Calculated properties

1. orthorhombic K1 Se2 in #36: r2SCAN+rVV10 magnetic moment 0.00 μB per atom
2. monoclinic Au2 Co2 Se5 in #12: r2SCAN+rVV10 magnetic moment 0.00 μB per atom
3. tetragonal Ba1 Ni2 P2 in #139: r2SCAN magnetic moment 0.00 μB per atom
4. tetragonal Cl6 Cs3 Mn1 in #139: r2SCAN+U+rVV10 magnetic moment 0.00 μB per atom
5. monoclinic Ag1 Cl5 V1 in #15: HSE06 (remark: the magnetic order is undecided) magnetic moment 0.14 μB per atom
6. rhombohedral Np1 O10 Pa4 in #166: r2SCAN magnetic moment 0.47 μB per atom
7. tetragonal Na1 Te6 Tl8 Y1 in #87: r2SCAN+rVV10 magnetic moment 0.00 μB per atom
8. Ge2Si2O7 in C2/c: r2SCAN magnetic moment 0.00 μB per atom